Computed values

perovskite lutetium manganite by DFT (r2SCAN) => unit cell volume 218.4 Å³, number of formula units Z 4, volume per atom 10.92 Å³
NiPtO2 in R-3m by DFT (r2SCAN) => unit cell volume (hexagonal axes, Z = 3) 127.7 Å³